(110)-oriented AuSe2Sn3 surface (I4/mmm, tetragonal), outermost layer AuSe2Sn3, subsurface AuSe2Sn3 by r2SCAN+rVV10 -> tensile surface stress averaged over directions 0.2 N/m
(100)-oriented AlHf2 surface (I4/mcm, tetragonal), outermost layer a half-occupied layer of Al, subsurface Hf by r²SCAN -> tensile surface stress averaged over directions 2.1 N/m
(112)-oriented tetragonal CoRh2Sb surface, outermost layer CoRh2Sb, subsurface CoRh2Sb by r²SCAN -> tensile surface stress averaged over directions 2.7 N/m
(1110)-oriented ordered Cd0.2Zn0.8O surface (I-4m2, tetragonal), outermost layer CdZn4O5, subsurface CdZn4O5 by r²SCAN -> tensile surface stress averaged over directions -0.8 N/m